First-principles data

Calculations on GaAlP2 [R3m] with r2SCAN+rVV10 yield a bulk modulus K of 91 GPa.
With DFT (r2SCAN), we obtain for hexagonal Ni4YGe [#187] a bulk modulus K of 159 GPa.
Calculations on monoclinic Zn3Co2La4 [#10] with DFT (r2SCAN) yield a bulk modulus K of 49 GPa.
Calculations on monoclinic Sc6AsSe3S2 [#12] with DFT (r2SCAN) yield a bulk modulus K of 92 GPa.
With r2SCAN+rVV10, we obtain for trigonal RhPBr2 [#156] a bulk modulus K of 42 GPa.
Calculations on orthorhombic WTi5 [#65] with DFT (r2SCAN) yield a bulk modulus K of 125 GPa.
With HSE12s, we obtain for rhombohedral MoVC2 [#160] a bulk modulus K of 377 GPa.
With DFT (r2SCAN), we obtain for orthorhombic AlY2 [#62] (spin polarisation off) a bulk modulus K of 57 GPa.
Calculations on monoclinic FeMn3As4 [#10] with DFT (r2SCAN) yield a bulk modulus K of 82 GPa.
Calculations on tetragonal Pt3RuLa2P4 [#115] with DFT (r2SCAN) yield a bulk modulus K of 154 GPa.
With DFT (r2SCAN), we obtain for hexagonal Zn3Au2Ca [#191] a bulk modulus K of 91 GPa.
Calculations on hexagonal Sn3Zr5N [#193] with DFT (r2SCAN) yield a bulk modulus K of 127 GPa.